Calculated properties

Calculations on LiNbO2S in Cc, no. 9 with DFT (PBEsol) yield a unit-cell volume (Z = 4) of 264.1 Å³ and a volume per atom of 13.21 Å³.
With r2SCAN+D3(BJ), we obtain for MgSc2Hf in Cmmm a cell volume of 183.5 Å³ and a number of atoms in the cell of 8.
With r2SCAN meta-GGA, we obtain for HoPdTl in P-62m, no. 189 a unit-cell volume of 195.5 Å³, a number of formula units Z of 3 and a volume per atom of 21.72 Å³.
With PBEsol+D3(BJ)+SOC, we obtain for KYSSe in R3m a conventional cell volume (hexagonal axes) of 304.3 Å³, a number of formula units Z of 3 and a volume per atom of 25.36 Å³.
Calculations on Pt2NiCu5 in C2/m with DFT (PBEsol) yield a volume of the conventional unit cell of 199.5 Å³ and a number of formula units Z of 2.
Calculations on Al5Sb3Se3 in Pmm2, no. 25 with PET-MAD-S 1.6 (machine-learned potential) yield a cell volume V (11 atoms) of 312.8 Å³ and a volume per atom of 28.44 Å³.
With PET-MAD-S 1.6 (machine-learned potential), we obtain for Ga2AlP3 in I-4m2, no. 119 a conventional cell volume of 244.0 Å³, a number of atoms in the cell of 12 and a volume per atom of 20.33 Å³.
Calculations on Na3As in Pm-3m with r2SCAN+SOC yield a cell volume (Z = 1) of 176.9 Å³.
Calculations on TlYI4 in P21/c, no. 14 with r2SCAN meta-GGA yield a conventional cell volume (24 atoms) of 1064 Å³.
Calculations on Li2RhGa in F-43m, no. 216 with rev-vdW-DF2 yield a unit cell volume (16 atoms) of 214.3 Å³ and a volume per atom of 13.39 Å³.
Calculations on Au (gold) in P6/mmm, no. 191 with r2SCAN meta-GGA yield a cell volume V (1 atom) of 18.87 Å³ and a volume per atom of 18.87 Å³.
Calculations on Ge2Si in I4/mmm with rev-vdW-DF2 yield a cell volume (Z = 2) of 111.8 Å³ and a volume per atom of 18.63 Å³.
Calculations on Cs8N2BrCl in F-43m, no. 216 with r2SCAN meta-GGA yield a cell volume V of 3206 Å³ and a number of formula units Z of 4.
Calculations on K2Zn3As3 in P-62m, no. 189 with r2SCAN+rVV10 yield a volume of the unit cell of 231.1 Å³ and a number of formula units Z of 1.
Calculations on ScNbIn in I4mm, no. 107 with HSE03 yield a volume of the unit cell (6 atoms) of 124.9 Å³ and a volume per atom of 20.81 Å³.
With HSE12s, we obtain for TaW2Nb in Pm a volume of the conventional unit cell of 66.62 Å³, a number of formula units Z of 1 and a volume per atom of 16.66 Å³.
Calculations on Co2Fe3 in C2/m with PET-OMat-S (machine-learned potential) yield a unit cell volume of 114.5 Å³ and a number of atoms in the cell of 10.
Calculations on CuZn2 in Cmcm with r2SCAN+rVV10 yield a cell volume (12 atoms) of 152.6 Å³.
Calculations on As2TeSeS in Cc with optB86b-vdW yield a unit-cell volume (20 atoms) of 575.2 Å³.
Calculations on Ca2Ag2Ge in C2/c, no. 15 with r2SCAN meta-GGA yield a cell volume (Z = 4) of 455.8 Å³.
Calculations on Zn17Zr18N36 in P3m1, no. 156 with r2SCAN meta-GGA yield a cell volume V of 883.9 Å³ and a number of atoms in the cell of 71.
Calculations on CrPd4 in I4/m, no. 87 with MACE-MPA-0 (machine-learned potential) (remark: not the ground state) yield a unit cell volume (Z = 2) of 152.0 Å³.
With HSE06 hybrid DFT, we obtain for V2Sn in I4/mmm, no. 139 a unit cell volume (6 atoms) of 92.53 Å³.
Calculations on K2CdBr4 in C2/m, no. 12 with vdW-DF2 yield a cell volume of 473.8 Å³ and a number of formula units Z of 2.